Simulation summary

Crystal, Symmetry, Functional, Remark, Total magnetic moment [μB per formula unit]
monoclinic MgCe2Na3S6, "C2/m, monoclinic", r2SCAN, -, 0.00
tetragonal Ti4YN5, "I4/m, tetragonal", r2SCAN, -, 0.00
cubic NeK3Sb, "Pm-3m, cubic", r2SCAN, -, 0.00
tetragonal Hg3MgS4, "I-42m, tetragonal", r²SCAN+rVV10, -, 0.00
orthorhombic Ru2MgSe5, "Pmn2_1, orthorhombic", r²SCAN+rVV10, -, 0.00
rhombohedral Mg2Ti3, "R-3m, rhombohedral", HSE06, another spin order may be lower, 2.44
trigonal LaCa5Ge3, "P3m1, trigonal", PBEsol, -, 0.00
La2AuGe3, Imm2, r2SCAN, -, 0.00
RaPb4WO8, P2/c, r2SCAN, -, 0.00
tetragonal Ti3ZrGe2, "I4mm, tetragonal", r2SCAN, -, 0.00
orthorhombic LuTeCl, "Pmmn, orthorhombic", r²SCAN+D4, -, 0.00
IrIn, P63/mmc, PBE, -, 0.00